First-principles data

compound  space group  case  experiment  method  remark  result
γ′-Ni3Al  -  -  saturation moment per atom = 0.0563 μB (magnetization measurement)  revTPSS  -  magnetic moment per atom 0.20 μB/atom
WV3Se8  -  neutral vacant selenium site (Va(Se)) (site 4 of 4) in a sheet, 36-site supercell, all Δμ = 0 relative to the elemental phases  -  r2SCAN meta-GGA  doubtful: it includes the strain energy of another functional's geometry  E_form 1.99 eV
AgScSnTe3  Cmcm  -  -  r2SCAN+rVV10  -  V_zz at the Sn nucleus -4.24 ×10²¹ V/m²; asymmetry parameter of the electric field gradient at Sn 0.27
Sc2InAl  Pmmm  -  -  r2SCAN meta-GGA  -  V_zz at the Sc nucleus 0.69 ×10²¹ V/m²; asymmetry parameter of the electric field gradient at Sc 0.00; absolute value of the nuclear quadrupole coupling constant of scandium 3.67 MHz; max. NQR freq. (Sc) 0.786 MHz; V_zz at the In nucleus -12.5 ×10²¹ V/m²; asymmetry parameter of the electric field gradient at In 0.35
TiPdS2  P-6m2  -  -  PET-OMat-S (machine-learned potential)  -  softest optical mode frequency at q = 0 (negative if unstable) 102.1 cm⁻¹
Ca2Au8Sn  C2/m  -  -  r2SCAN meta-GGA  -  ε_2^inter(3 eV) 7.5; ε_2^inter(5 eV) 5.3
HoPaO4  P4/mmm  -  -  r2SCAN meta-GGA  -  volume per atom 12.7 A^3/atom
Zn5Te4Se  P3m1  -  -  HSE06+SOC  -  intrinsic Seebeck coefficient along the a axis at 600 K -316 μV/K; intrinsic Seebeck coefficient along the a axis at 900 K -270 μV/K